Computed values

Gd2SiCl2 [P-3m1, trigonal] / r2SCAN+rVV10 / in-plane (ab) hole effective mass 0.90 m_0 / hole effective mass along [001] 25 m_0
BiSc3SbTe [P2/m, monoclinic], 1/1 SL / vdW-DF3-opt1 / calculated band-gap energy 0.00 eV
moganite (SiO2), +4.5% [010]/[001] shear strain / DFT (PBEsol) / harmonic average of the effective mass of holes over crystal directions 3.004 m_0 / E(ε) − E(0) 0.916 meV per atom / shear stress σs 0.506 GPa
interface between La(001) and Ti-terminated Ti5Si3(10−11) / r2SCAN+rVV10 / work of separation 2.58 J/m^2 / W_adh (upper limit 2 × metal surface energy) 1.68 J/m^2 / equilibrium contact angle 0 degrees / interfacial separation 1.88 Å
MoTi2C3 [Pnma, orthorhombic] / PBEsol+DMFT at 600 K with a fixed double counting / relative DMFT spectral weight of the magnetic ions at the poorer gap edge (taken as 0 for no gap or a gap set by a wide band) 0.00 %
Al2CaC2 [P-3m1, trigonal], n-type carriers / r2SCAN+SOC (remark: The undoped crystal's own electrons and holes change the coefficient by 10 μV/K or more up to 10¹⁸ per cm³ at 900 K, and the second set's often at heavier doping and lower temperature too. Those values hang on the gap, and on giving electrons and holes the same relaxation time. r2SCAN usually makes a gap too narrow. HSE06 gives these bands a gap of 1.59 eV) / max. power factor/τ (T = 300 K) 15 ×10¹⁰ W/(m K² s) / max. power factor/τ (T = 600 K) 40 ×10¹⁰ W/(m K² s) / max. power factor/τ (T = 900 K) 68 ×10¹⁰ W/(m K² s)
C12H10Br4 [P-1, triclinic] / r2SCAN+rVV10 shifted to the HSE06 gap / n(0) 1.84 / optical dielectric constant 3.38 / refractive index at 589 nm 1.88 / long-wavelength Δn 0.216 / Δn at 589 nm 0.243 / Abbe value 28
Na2GaBO4 [I-4] / TASK / conduction-band effective mass 0.53 m_0
Mn3NiAl4 [Pmmm] / r2SCAN meta-GGA / average Bader volume of Mn 16.1 Å^3 / average Bader volume of Ni 17.8 Å^3 / average Bader volume of Al 9.9 Å^3
pyrite-type GeN2 [Pa-3, cubic], N-site Si / r2SCAN with HSE06 band edges / (+2/+3) charge transition level above the VBM 0.08 eV / (+2/+3) charge transition level below the CBM 3.78 eV / (+1/+2) charge transition level above the VBM 0.32 eV / (+1/+2) charge transition level below the CBM 3.54 eV / (0/+1) charge transition level above the VBM 0.79 eV / (0/+1) charge transition level below the CBM 3.07 eV
AcF2I [P-3m1, trigonal], -1.6% [1-100] uniaxial strain / r2SCAN+D3(BJ) / lowest Γ-point phonon frequency excluding acoustic modes (imaginary reported as negative) 34.05 cm^-1
AuPt2Ba2 [C2/c, monoclinic] / r2SCAN meta-GGA / average net Bader charge per Ba atom 1.27 e / average net Bader charge per Pt atom -0.92 e / average net Bader charge per Au atom -0.68 e